Computed values

| compound | space group | theory | result |
|---|---|---|---|
| WC-type zirconium monosulfide | - | r2SCAN meta-GGA | cell volume V 35.81 Å³; number of formula units Z 1 |
| In8P5Sb3 | Pm | PET-MAD-S 1.6 (machine-learned potential) | cell volume V 463.2 Å³; number of formula units Z 1 |
| sodium cerium tantalum oxide (NaCe2TaO6) | P21/c | r²SCAN+U | volume of the conventional unit cell (20 atoms) 274.0 Å³; volume per atom 13.70 Å³ |
| Zr | Fm-3m | GGA-PBEsol | cell volume V 89.36 Å³; number of atoms in the cell 4; volume per atom 22.34 Å³ |
| MnO2 | Pnnm | GGA-PBEsol | cell volume V (6 atoms) 54.15 Å³ |
| CaAl2Si2 | P-3m1 | PET-OMat-S (machine-learned potential) | volume of the conventional unit cell 106.2 Å³; number of formula units Z 1; volume per atom 21.24 Å³ |
| cesium zinc arsenide (CsZnAs) | P-6m2 | r²SCAN+SOC | unit cell volume (3 atoms) 92.00 Å³ |
| intermetallic CaRhAg | Imma | GGA-PBEsol | volume of the unit cell 226.3 Å³; number of atoms in the cell 12 |
| nickel tin telluride (Ni6SnTe2) | I4mm | r2SCAN meta-GGA | volume of the conventional unit cell (Z = 2) 272.2 Å³; volume per atom 15.12 Å³ |
| SnGeS2 | P21/c | rev-vdW-DF2 | volume of the unit cell 364.7 Å³; number of formula units Z 4; volume per atom 22.80 Å³ |
| intermetallic Ni2TiSn | Fm-3m | r2SCAN meta-GGA | cell volume V (Z = 4) 223.2 Å³ |
| Zr4PdAu | I422 | r2SCAN meta-GGA | conventional cell volume (12 atoms) 247.7 Å³; volume per atom 20.64 Å³ |
| lonsdaleite (carbon) | - | PET-OMAD-S (machine-learned potential) | conventional cell volume (4 atoms) 22.56 Å³ |
| thallium plutonium fluoride (Tl2PuF6) | Immm | r²SCAN+U | cell volume (Z = 2) 335.5 Å³ |
| gadolinium iridium silicide (GdIr3Si2) | P6/mmm | r2SCAN meta-GGA | cell volume (6 atoms) 97.32 Å³ |
| bismuth indium sulfide (BiInS3) | Pnma | PET-MAD-S 1.6 (machine-learned potential) | volume of the conventional unit cell (20 atoms) 491.4 Å³ |
| platinum nickel silicide (PtNiSi) | P4/nmm | GGA-PBEsol | unit-cell volume (6 atoms) 75.19 Å³; volume per atom 12.53 Å³ |
| thallium indium diselenide | Pmmn | r²SCAN+rVV10 | unit cell volume (24 atoms) 641.3 Å³; volume per atom 26.72 Å³ |
| intermetallic RhPb2 | I4/mcm | r2SCAN meta-GGA | volume of the conventional unit cell (Z = 4) 265.9 Å³ |
| Ga5PAs2Sb2 | I-4m2 | PET-OMAD-S+D3(BJ) (machine-learned potential) | volume of the unit cell 470.7 Å³; number of atoms in the cell 20 |
| NbSiC2 | P3m1 | GGA-PBEsol | volume of the conventional unit cell (16 atoms) 193.2 Å³; volume per atom 12.08 Å³ |
| zirconium nickel oxide (Zr3NiO) | Cmcm | vdW-DF2 | unit cell volume (Z = 4) 343.0 Å³ |
| yttrium ruthenium aluminum silicide (Y3RuAl3Si2) | P-62m | GGA-PBEsol | unit cell volume (9 atoms) 170.5 Å³; volume per atom 18.94 Å³ |
| lithium silver beryllium phosphide (LiAg3Be4P4) | I4mm | PET-OMat-S (machine-learned potential) | unit cell volume (Z = 2) 340.9 Å³ |